| formula | space group | method | result |
|---|---|---|---|
| ZrVSb | I4/mmm, tetragonal | r2SCAN | density of states within about 0.2 eV of the Fermi level 0.567 states/eV per atom; shear modulus (Hill average) 50.99 GPa; Young's modulus (Hill average) 135.6 GPa; elastic constant C11 159.9 GPa; elastic constant C12 111.7 GPa; elastic constant C13 109.4 GPa |
| chalcopyrite AgAlSe2 | I-42d, tetragonal | r2SCAN | strongest infrared line 360 cm-1; strongest infrared line's intensity 360 km/mol; total infrared intensity 1030 km/mol; highest polar longitudinal frequency 389 cm-1 |